Computed values

Calculations on O12Ra4TiZr3 (P4/mmm) with r2SCAN with the gap of HSE06, with independent particles yield an extinction coefficient k of the film at 532 nm of 0.00 and a 532 nm refractive index (RI) of the film of 2.19.